Simulation summary

Pbam lead zirconate (001) (distorted by relaxation) deposited on P4/mmm titanium aluminide (110) by r2SCAN+rVV10 (remark: carriers leaked into the film; it rests on a soft mode; an idealized interface; this method failed its lab check) => relaxed-ion A/C of the interface -1.8 m²/F, relaxed-ion interfacial contribution to the equivalent oxide thickness -0.6 Å
P$\bar{3}$m1 magnesium hydroxide (0001) deposited on P6$_3$/mmc ruthenium(0001) by r2SCAN+rVV10 (remark: an idealized interface; this method failed its lab check) => relaxed-ion A/C of the interface -7.1 m²/F, relaxed-ion interfacial contribution to the equivalent oxide thickness -2.4 Å
P$\bar{1}$ HZO(101) deposited on Fm$\bar{3}$m silver(110) by r2SCAN+rVV10 (remark: an idealized interface; this method failed its lab check) => relaxed-ion A/C of the interface 2.4 m²/F, relaxed-ion interfacial contribution to the equivalent oxide thickness 0.8 Å